DFT results

According to r²SCAN, Ba2Sr3Ga5Sn in P-6m2 has a principal component of the electric field gradient at the barium site of -3.93 ×10²¹ V/m², a (Vxx − Vyy)/Vzz at the Ba site of 0.00, an absolute value of eQV_zz/h at the barium nucleus of 22.4 MHz, a frequency of the uppermost Ba NQR line of 11.2 MHz, a principal component of the electric field gradient at the tin site of 4.09 ×10²¹ V/m² and a (Vxx − Vyy)/Vzz at the Sn site of 0.00.
At the r²SCAN+rVV10 level, Na2MgThTe4 in P2/m shows a principal component of the electric field gradient at the magnesium site of 0.54 ×10²¹ V/m², a (Vxx − Vyy)/Vzz at the Mg site of 0.31, an absolute value of eQV_zz/h at the magnesium nucleus of 2.59 MHz, a frequency of the uppermost Mg NQR line of 0.764 MHz, a principal component of the electric field gradient at the thorium site of -9.22 ×10²¹ V/m² and a (Vxx − Vyy)/Vzz at the Th site of 0.26.
According to r²SCAN, Ra2YRuO6 in Fm-3m has a principal component of the electric field gradient at the radium site of 0.58 ×10²¹ V/m², a (Vxx − Vyy)/Vzz at the Ra site of 0.00, a principal component of the electric field gradient at the yttrium site of -0.014 ×10²¹ V/m², a (Vxx − Vyy)/Vzz at the Y site of 0.00, a principal component of the electric field gradient at the ruthenium site of 0.031 ×10²¹ V/m² and a (Vxx − Vyy)/Vzz at the Ru site of 0.00.
At the r²SCAN+rVV10 level, C7H4N2O2Se in P21 shows a principal component of the electric field gradient at the selenium site of -58.9 ×10²¹ V/m² and a (Vxx − Vyy)/Vzz at the Se site of 0.79.